When La3Pt8Sb [R3m, No. 160] is calculated with r²SCAN, the plasma frequency is 2.38 eV, the rms Fermi velocity is 2.97 ×10⁵ m/s, the resistivity times mean free path is 28.1 ×10⁻¹⁶ Ω m², the lowest plasma frequency is 2.17 eV, the highest plasma frequency is 2.48 eV and the resistivity times mean free path along best axis is 25.4 ×10⁻¹⁶ Ω m².